Calculated properties

crystal; symmetry; case; measured; functional; remark; result
ZnCu2Sc3; P4/mmm; -; -; DFT (r2SCAN); -; "elastic tensor component C11 134 GPa; elastic tensor component C12 68.5 GPa; elastic tensor component C13 71.5 GPa; elastic tensor component C33 127 GPa; elastic tensor component C44 61.0 GPa; elastic tensor component C66 59.5 GPa"
AlInSrTe4; P4/nbm; 600 K; -; r2SCAN+rVV10; -; "cubic force at classical thermal amplitudes (% of harmonic) 27; percent 4-phonon contribution to τ⁻¹ of heat-carrying phonons 14; coherence contribution to lattice thermal conductivity in percent 10"
Sn3GaMg2; P4/mmm; -; -; DFT (r2SCAN); -; "ε′(633 nm) -30; imaginary part of the relative permittivity at 633 nm 23"
SrCo2Zn3; P6/mmm; -; -; DFT (r2SCAN); -; density of states at the Fermi level 0.33 per eV per atom
Zn3HgTe4; Pmn2_1; interstitial Zn (Zn_i); -; r2SCAN+rVV10 with HSE06 band edges; further charges may be stable; "no. of unpaired e⁻ (charge +2) 0.00; no. of unpaired e⁻ (charge +1) 1; no. of unpaired e⁻ (charge 0) 0.00"
NbTa2P; Cmcm; -; -; DFT-PBEsol; -; "DOS within ~0.2 eV of EF 0.484 states/eV per atom; GH 97.76 GPa; aggregate Young's modulus Y (VRH) 256.2 GPa; νH 0.311; vL (polycrystal) 5.332 km s⁻¹; transverse elastic wave velocity in the polycrystal 2.794 km s⁻¹"
CdI2-type CaI2; P-3m1; -; band gap 6.0 eV; DD-RSH-CAM; -; calculated E_gap 5.9 eV
Ca4LaLuGe2N2; P4/mmm; 2 + 2 superlattice; -; DFT-PBEsol; -; cell volume per atom 21 Å³ per atom